{"formula": "TiRu3Al5", "sg": "Imm2", "xc": "r2SCAN", "cell volume (Z = 2) [Å³]": 300.9, "volume per atom [Å³]": 16.72}
{"formula": "NaLa2O3H", "sg": "Immm", "xc": "PBEsol", "cell volume [Å³]": 189.5, "number of atoms in the cell": 14, "volume per atom [Å³]": 13.53}
{"formula": "InAl3As4", "sg": "Cm", "xc": "optB88-vdW", "conventional cell volume (16 atoms) [Å³]": 399.2, "volume per atom [Å³]": 24.95}
{"formula": "ScCo2Zn", "sg": "Fm-3m", "xc": "r2SCAN", "unit cell volume (16 atoms) [Å³]": 214.9, "volume per atom [Å³]": 13.43}
{"formula": "GeC7", "sg": "P-43m", "xc": "PBE", "volume of the conventional unit cell (8 atoms) [Å³]": 58.11, "volume per atom [Å³]": 7.263}
{"formula": "HgZn3S2Te2", "sg": "R3m", "xc": "r2SCAN", "volume of the conventional unit cell (hexagonal axes) [Å³]": 609.4, "number of atoms in the cell": 24}
{"formula": "ZrPdLi", "sg": "Fmm2", "xc": "HISS", "unit cell volume (12 atoms) [Å³]": 204.9}
{"formula": "SnSiGe2", "sg": "P3m1", "xc": "PBEsol", "volume of the unit cell (8 atoms) [Å³]": 206.8}
{"formula": "TlTaS2", "sg": "P63/mmc", "xc": "r²SCAN+rVV10", "conventional cell volume (Z = 2) [Å³]": 163.4}
{"formula": "ZnThBr6", "sg": "C2/m", "xc": "HSE06+D3(BJ)", "cell volume V (16 atoms) [Å³]": 490.6, "volume per atom [Å³]": 30.67}
{"formula": "Ti8C5", "sg": "R-3m", "xc": "PBEsol", "unit cell volume (hexagonal axes) [Å³]": 470.7, "number of atoms in the cell": 39}
{"formula": "GaAl3PAs3", "sg": "Pm", "xc": "PET-OMAD-S (machine-learned potential)", "unit cell volume [Å³]": 177.7, "number of formula units Z": 1}
{"formula": "Cs2KInBr4", "sg": "I4/mmm", "xc": "r2SCAN", "volume of the conventional unit cell (16 atoms) [Å³]": 691.6}
{"formula": "BaCd2", "sg": "P6/mmm", "xc": "LDA", "volume of the unit cell [Å³]": 85.82, "number of atoms in the cell": 3}
{"formula": "15R-ZnS", "xc": "PBEsol", "cell volume (hexagonal axes, Z = 15) [Å³]": 576.5}
{"formula": "Mg3ZnTe4", "sg": "Cm", "xc": "PBEsol", "unit cell volume (16 atoms) [Å³]": 512.1}
{"formula": "Ti2RuGa3", "sg": "P63/mmc", "xc": "r2SCAN", "unit cell volume (12 atoms) [Å³]": 181.2}
{"formula": "Mo5Ge3", "sg": "I4/mcm", "xc": "PBE", "cell volume [Å³]": 488.7, "number of atoms in the cell": 32}
{"formula": "Ca2ScPt7Ge3", "sg": "I-4m2", "xc": "r2SCAN", "unit cell volume (26 atoms) [Å³]": 474.2}
{"formula": "MoSi2-type Hf2Cu", "sg": "I4/mmm", "xc": "r2SCAN", "unit cell volume (Z = 2) [Å³]": 111.2, "volume per atom [Å³]": 18.53}
{"formula": "CaPtF6", "sg": "R-3", "xc": "r²SCAN+rVV10", "conventional cell volume (hexagonal axes) [Å³]": 334.1, "number of atoms in the cell": 24}
{"formula": "K2VBr6", "sg": "C2/m", "xc": "PBEsol", "unit cell volume (Z = 2) [Å³]": 525.9}
{"formula": "Y2Co3NiSi4", "sg": "C222", "xc": "PBEsol", "unit cell volume [Å³]": 285.8, "number of formula units Z": 2}
{"formula": "Ru", "xc": "LAK", "unit cell volume (2 atoms) [Å³]": 28.10}
{"formula": "Ba2Zr2N3F3", "sg": "P-4m2", "xc": "PBEsol", "unit-cell volume (Z = 1) [Å³]": 156.1, "volume per atom [Å³]": 15.61}
{"formula": "beta-brass (CuZn)", "sg": "Pm-3m", "xc": "MS2", "cell volume V [Å³]": 24.42, "number of formula units Z": 1}
{"formula": "Mo2Ti3Mn", "sg": "R-3m", "xc": "PBEsol", "cell volume V (hexagonal axes, 18 atoms) [Å³]": 266.1, "volume per atom [Å³]": 14.78}
{"formula": "YHg2", "sg": "P6/mmm", "xc": "r2SCAN", "unit-cell volume (Z = 1) [Å³]": 71.52}
{"formula": "corundum-type Mg4Ta2O9", "sg": "P-3c1", "xc": "r2SCAN", "unit-cell volume (30 atoms) [Å³]": 322.8}
{"formula": "Al4PAs2Sb", "sg": "P3m1", "xc": "SevenNet-0 (machine-learned potential)", "cell volume (8 atoms) [Å³]": 194.1}
{"formula": "KMgAs", "sg": "P63mc", "xc": "PET-OMat-S (machine-learned potential)", "volume of the unit cell [Å³]": 201.6, "number of formula units Z": 2}
{"formula": "Ta5Nb6Sb", "sg": "Immm", "xc": "r2SCAN", "volume of the unit cell (Z = 2) [Å³]": 437.8}